At the mBJ level, SrBiO3 (P21/c) (+3% biaxial strain in the (010) plane) shows a strong-absorption onset (α = 10 μm⁻¹) of 1.518 eV, a R(589 nm) of 13.22 %, an index of refraction n for 589 nm light of 1.381, an imaginary refractive index (589 nm) of 0.835, an index of refraction n for 193 nm light of 2.131 and an imaginary refractive index (193 nm) of 1.076.